NbVTe4 (space group P2/m) was studied in r2SCAN+rVV10, where its net magnetic moment μ equals 0.00 μ_B/atom.
USn (space group R-3m) (+2.4% axial strain along [0001] at fixed cross-section) was studied in LDA, where its net magnetic moment μ equals 0.90 μ_B/atom.